1. AlCoO$_{3}$ in R3c, temperature: 300: Boltzmann equation in r2SCAN+U average κ$_{lat}$ (r2SCAN+U, 300 K) 60.6 W/mK, lowest directional κ$_{L}$ at 300 K (r2SCAN+U, phonon BTE) 56.84 W/mK, ratio of maximum to minimum directional lattice thermal conductivity at 300 K from the Boltzmann transport equation with r2SCAN+U 1.20, mean fractional linewidth ⟨Γ/ω⟩ at T = 300 K from the r2SCAN+U phonon Boltzmann equation 0.39 %, off-diagonal share of the phonon thermal conductivity at 300 K in an r2SCAN+U BTE calculation 0.33 %
2. Cu2Ta3NbO11 in Cc, temperature: 300: Boltzmann equation in r2SCAN+U average κ$_{lat}$ (r2SCAN+U, 300 K) 1.42 W/mK, lowest directional κ$_{L}$ at 300 K (r2SCAN+U, phonon BTE) 1.24 W/mK, ratio of maximum to minimum directional lattice thermal conductivity at 300 K from the Boltzmann transport equation with r2SCAN+U 1.31, average frequency-normalised phonon broadening at 300 K at the r2SCAN+U level 4.7 %, off-diagonal share of the phonon thermal conductivity at 300 K in an r2SCAN+U BTE calculation 51.23 %
3. Ta$_{3}$TiCu$_{2}$O$_{11}$ in Cc, temperature: 300: Boltzmann equation in r2SCAN+U (remark: without scattering by spins) average κ$_{lat}$ (r2SCAN+U, 300 K) 2.19 W/mK, lowest directional κ$_{L}$ at 300 K (r2SCAN+U, phonon BTE) 1.87 W/mK, ratio of maximum to minimum directional lattice thermal conductivity at 300 K from the Boltzmann transport equation with r2SCAN+U 1.26